## tetragonal strontium indium arsenide (Sr5In2As) (I4/mcm)
DFT-r2SCAN results
number of electrons outside the atoms per formula unit: 0.28